Task: estimate the r²SCAN with HSE06 band edges result for an Al substitutional on Mg (Al_Mg) in beta-Mg2V2O7 (Wyckoff 2i, x = 0.01, y = 0.29, z = 0.08, growth conditions giving the defect its lowest formation energy) (remark: further charges may be stable).
Answer: midgap formation energy -0.58 eV

Q: What does r²SCAN+rVV10 with HSE06 band edges give for a Cl substitutional on O (Cl_O) in CaBr2·6H2O [P321, No. 150] (3e (0.3, 0, 0), under optimal growth conditions for forming this defect)?
A: The midgap formation energy is 2.55 eV.